Compound; Symmetry; System; Theory; Result
monoclinic CoTeO4; P21/c, no. 14; T/K = 300; r2SCAN+U; "phonon frequency below which 50% of the heat is carried for a grain size of 100 nm 112 cm^-1; phonon frequency below which 90% of the heat is carried for a grain size of 100 nm 229 cm^-1"
K2ScSi4O10F; I4/m; at 300 K; DFT (r2SCAN); phonon frequency below which 90% of the heat is carried for a grain size of 100 nm 437 cm^-1
tetragonal KAmSe4; P4/nbm, no. 125; T/K = 300; r2SCAN+rVV10; "phonon frequency below which 50% of the heat is carried for a grain size of 100 nm 47 cm^-1; phonon frequency below which 90% of the heat is carried for a grain size of 100 nm 105 cm^-1"
TiFeCoAl; F-43m; at 600 K; DFT (r2SCAN); "phonon frequency below which 50% of the heat is carried for a grain size of 100 nm 201 cm^-1; phonon frequency below which 90% of the heat is carried for a grain size of 100 nm 292 cm^-1"
monoclinic Gd3Y13O24; C2, no. 5; T/K = 300; DFT (r2SCAN); "phonon frequency below which 50% of the heat is carried for a grain size of 100 nm 70 cm^-1; phonon frequency below which 90% of the heat is carried for a grain size of 100 nm 166 cm^-1"
orthorhombic Mg2GaO2(BO3); Pbam, no. 55; T/K = 600; DFT (r2SCAN); "phonon frequency below which 50% of the heat is carried for a grain size of 100 nm 120 cm^-1; phonon frequency below which 90% of the heat is carried for a grain size of 100 nm 346 cm^-1"
trigonal AlGeP; P3m1, no. 156; T/K = 300; DFT (r2SCAN); "phonon frequency below which 50% of the heat is carried for a grain size of 100 nm 125 cm^-1; phonon frequency below which 90% of the heat is carried for a grain size of 100 nm 228 cm^-1"
BaYCuFeO5; P4mm; at 600 K; r2SCAN+U; "phonon frequency below which 50% of the heat is carried for a grain size of 100 nm 94 cm^-1; phonon frequency below which 90% of the heat is carried for a grain size of 100 nm 407 cm^-1"
CsGdHgSe3; Cmcm; at 300 K; r2SCAN+rVV10; "phonon frequency below which 50% of the heat is carried for a grain size of 100 nm 36 cm^-1; phonon frequency below which 90% of the heat is carried for a grain size of 100 nm 89 cm^-1"
monoclinic ordered CuGaSe1.5S0.5; C2, no. 5; T/K = 300; DFT (r2SCAN); "phonon frequency below which 50% of the heat is carried for a grain size of 100 nm 50 cm^-1; phonon frequency below which 90% of the heat is carried for a grain size of 100 nm 96 cm^-1"
InNbTeO5(TeO3); Pca21; at 300 K; DFT (r2SCAN); "phonon frequency below which 50% of the heat is carried for a grain size of 100 nm 66 cm^-1; phonon frequency below which 90% of the heat is carried for a grain size of 100 nm 365 cm^-1"
MgZnSi2O6; C2/c; at 600 K; DFT (r2SCAN); "phonon frequency below which 50% of the heat is carried for a grain size of 100 nm 97 cm^-1; phonon frequency below which 90% of the heat is carried for a grain size of 100 nm 568 cm^-1"
Cu2CdSnSeS3; Cm; at 300 K; DFT (r2SCAN); "phonon frequency below which 50% of the heat is carried for a grain size of 100 nm 40 cm^-1; phonon frequency below which 90% of the heat is carried for a grain size of 100 nm 82 cm^-1"
orthorhombic BaBiO2Cl; Cmcm, no. 63; T/K = 300; DFT (r2SCAN); "phonon frequency below which 50% of the heat is carried for a grain size of 100 nm 55 cm^-1; phonon frequency below which 90% of the heat is carried for a grain size of 100 nm 341 cm^-1"
tetragonal Sr2NiSbO6; I4/m, no. 87; T/K = 600; r2SCAN+U; "phonon frequency below which 50% of the heat is carried for a grain size of 100 nm 85 cm^-1; phonon frequency below which 90% of the heat is carried for a grain size of 100 nm 332 cm^-1"
orthorhombic Al2SeO6; Pnnm, no. 58; T/K = 300; DFT (r2SCAN); "phonon frequency below which 50% of the heat is carried for a grain size of 100 nm 153 cm^-1; phonon frequency below which 90% of the heat is carried for a grain size of 100 nm 353 cm^-1"
V3WSe8; Cm; at 300 K; r2SCAN+rVV10; "phonon frequency below which 50% of the heat is carried for a grain size of 100 nm 71 cm^-1; phonon frequency below which 90% of the heat is carried for a grain size of 100 nm 121 cm^-1"
In2O3; Pbca; at 600 K; DFT (r2SCAN); "phonon frequency below which 50% of the heat is carried for a grain size of 100 nm 72 cm^-1; phonon frequency below which 90% of the heat is carried for a grain size of 100 nm 181 cm^-1"
orthorhombic BaSrMgTe3; Pnma, no. 62; T/K = 300; r2SCAN+rVV10; "phonon frequency below which 50% of the heat is carried for a grain size of 100 nm 42 cm^-1; phonon frequency below which 90% of the heat is carried for a grain size of 100 nm 92 cm^-1"
triclinic BiScS2; P1, no. 1; T/K = 300; r2SCAN+rVV10; "phonon frequency below which 50% of the heat is carried for a grain size of 100 nm 97 cm^-1; phonon frequency below which 90% of the heat is carried for a grain size of 100 nm 185 cm^-1"
triclinic MgGaAlTe2Se2; P1, no. 1; T/K = 600; r2SCAN+rVV10; "phonon frequency below which 50% of the heat is carried for a grain size of 100 nm 42 cm^-1; phonon frequency below which 90% of the heat is carried for a grain size of 100 nm 87 cm^-1"
orthorhombic BaSrPdF6; Aea2, no. 41; T/K = 300; DFT (r2SCAN); "phonon frequency below which 50% of the heat is carried for a grain size of 100 nm 41 cm^-1; phonon frequency below which 90% of the heat is carried for a grain size of 100 nm 198 cm^-1"
trigonal Ac4O2S3F2; P-3m1, no. 164; T/K = 600; DFT (r2SCAN); "phonon frequency below which 50% of the heat is carried for a grain size of 100 nm 64 cm^-1; phonon frequency below which 90% of the heat is carried for a grain size of 100 nm 129 cm^-1"
monoclinic CrP2O8; C2/c, no. 15; T/K = 600; DFT (r2SCAN); "phonon frequency below which 50% of the heat is carried for a grain size of 100 nm 99 cm^-1; phonon frequency below which 90% of the heat is carried for a grain size of 100 nm 319 cm^-1"
CaAgF4; I4/mcm; at 300 K; DFT (r2SCAN); "phonon frequency below which 50% of the heat is carried for a grain size of 100 nm 69 cm^-1; phonon frequency below which 90% of the heat is carried for a grain size of 100 nm 247 cm^-1"
tetragonal chalcocite (Cu2S); -; T/K = 300; DFT (r2SCAN); "phonon frequency below which 50% of the heat is carried for a grain size of 100 nm 43 cm^-1; phonon frequency below which 90% of the heat is carried for a grain size of 100 nm 115 cm^-1"
orthorhombic BeSnAsP; I212121, no. 24; T/K = 300; DFT (r2SCAN); "phonon frequency below which 50% of the heat is carried for a grain size of 100 nm 70 cm^-1; phonon frequency below which 90% of the heat is carried for a grain size of 100 nm 189 cm^-1"
orthorhombic DySI; Pmmn, no. 59; T/K = 600; r2SCAN+rVV10; "phonon frequency below which 50% of the heat is carried for a grain size of 100 nm 62 cm^-1; phonon frequency below which 90% of the heat is carried for a grain size of 100 nm 246 cm^-1"
orthorhombic Nd4N2Te3; Pnma, no. 62; T/K = 300; r2SCAN+rVV10; "phonon frequency below which 50% of the heat is carried for a grain size of 100 nm 42 cm^-1; phonon frequency below which 90% of the heat is carried for a grain size of 100 nm 414 cm^-1"
rhombohedral BS; -; T/K = 300; r2SCAN+rVV10; "phonon frequency below which 50% of the heat is carried for a grain size of 100 nm 204 cm^-1; phonon frequency below which 90% of the heat is carried for a grain size of 100 nm 332 cm^-1"
monoclinic Ba6PdS5; C2/m, no. 12; T/K = 300; r2SCAN+rVV10; "phonon frequency below which 50% of the heat is carried for a grain size of 100 nm 47 cm^-1; phonon frequency below which 90% of the heat is carried for a grain size of 100 nm 100 cm^-1"
RbZrS2F; P21/m; at 300 K; r2SCAN+rVV10; "phonon frequency below which 50% of the heat is carried for a grain size of 100 nm 56 cm^-1; phonon frequency below which 90% of the heat is carried for a grain size of 100 nm 255 cm^-1"